Task: estimate the HSEsol result for Hf$_{2}$Zr$_{2}$NbS$_{10}$ in P-3m1, no. 164.
Answer: average DOS within approximately ±0.4 eV of the Fermi level 0.147 states/eV per atom

Q: What does DFT-PBEsol give for Ga substituting for Zn in TiCu4ZnAl2 in P4/mmm (1 in 4)?
A: The average DOS within approximately ±0.4 eV of the Fermi level is 0.390 states/eV per atom.

Task: estimate the DFT-r2SCAN result for a neutral Mn-site vacancy (site 2 of 2) in Mn$_{6}$IrCo in P-6m2, no. 187 (24-atom cell).
Answer: average DOS within approximately ±0.4 eV of the Fermi level 1.145 states/eV per atom

Task: estimate the r2SCAN-L result for a neutral Cu-site vacancy (next to 4 In and 8 Ni) in Ni$_{5}$Cu$_{3}$In$_{4}$ in P2/m, no. 10 (24-atom cell).
Answer: average DOS within approximately ±0.4 eV of the Fermi level 0.532 states/eV per atom

Task: estimate the DFT-HSE06 result for neutral La on the Ag site in La$_{4}$Ag$_{2}$O in I4/mmm, no. 139 (35-atom cell).
Answer: average DOS within approximately ±0.4 eV of the Fermi level 0.675 states/eV per atom

Task: estimate the DFT-PBEsol result for Sr4Ag in R-3m.
Answer: average DOS within approximately ±0.4 eV of the Fermi level 1.004 states/eV per atom

Task: estimate the DFT-r2SCAN result for Cu4Ge2SeSTe4 in Cm.
Answer: average DOS within approximately ±0.4 eV of the Fermi level 0.285 states/eV per atom

Task: estimate the DFT-PBEsol result for W4Ni11Pt in I-42m.
Answer: average DOS within approximately ±0.4 eV of the Fermi level 0.394 states/eV per atom